Simulation summary

crystal	space group	functional	result
Al₂Ni₂₁B₆	Fm3̄m	DFT-PBE	conventional cell volume (116 atoms) 1139 Å³
CdSn₂S₂Se	P3m1	PET-MAD-S 1.6 (machine-learned potential)	conventional cell volume 144.5 Å³; number of formula units Z 1
CaMnAs2	P21/m	DFT-r2SCAN	conventional cell volume 170.0 Å³; number of formula units Z 2
Ti₃HfO₈	P3m1	GFN1-xTB (tight binding)	conventional cell volume 274.3 Å³; number of formula units Z 1
Mo₂CsScO₈	P3̄m1	DFT-PBEsol	conventional cell volume (Z = 1) 235.1 Å³
Rb2PuO2Cl4	C2/m	mBEEF	conventional cell volume 499.7 Å³; number of formula units Z 2; volume per atom 27.76 Å³
Zn₂Pd₂Sr₃P₄	P3̄m1	DFT-r2SCAN	conventional cell volume 235.1 Å³; number of atoms in the cell 11
Zn₄SSeTe₂	P4̄2m	DFT-PBEsol	conventional cell volume 193.5 Å³; number of atoms in the cell 8
Zn₃CdS₄	I4̄2m	DFT-HSE06	conventional cell volume 339.5 Å³; number of formula units Z 2
CrInMn₂S₆	C2/m	r²SCAN+rVV10	conventional cell volume (Z = 2) 386.2 Å³; volume per atom 19.31 Å³
Bi₄Se₃	R3̄m	rVV10	conventional cell volume (hexagonal axes) 1343 Å³; number of formula units Z 6; volume per atom 31.97 Å³
NbSiP	P4/nmm	r²SCAN+SOC	conventional cell volume (Z = 2) 91.15 Å³
ZrNb3C4	R-3m	PET-MAD-S 1.6 (machine-learned potential)	conventional cell volume (hexagonal axes) 280.6 Å³; number of atoms in the cell 24
Y4CuTe8	Pc	r²SCAN+rVV10	conventional cell volume (26 atoms) 759.7 Å³; volume per atom 29.22 Å³
L12 Cu₃Pd	Pm3̄m	DFT-PBEsol	conventional cell volume (4 atoms) 48.78 Å³
Al₂GaNi₂	P3m1	SevenNet-0 (machine-learned potential)	conventional cell volume 69.29 Å³; number of formula units Z 1